DFT results

We ran r2SCAN on Cs2TiH4F10 [P21/c] and found that its magnitude of CQ(Ti) is 16.8 MHz and its Ti NQR frequency ν_NQR (highest line) is 3.57 MHz.
When Ca2Pd3GaGe4 [P-4m2] is calculated with r2SCAN, the color coordinate L* is 77, the redness (a*) is 5, the color parameter b* is 11 and the C* value in CIELAB color space is 12.
When La₂Ni₂Ge₃ [Cmcm] is calculated with r2SCAN, the enthalpy of formation is -0.7 eV atom⁻¹.
We ran r2SCAN on TiNi2Rh [P4/mmm] and found that its total magnetic moment per atom is 0.2 μB per atom.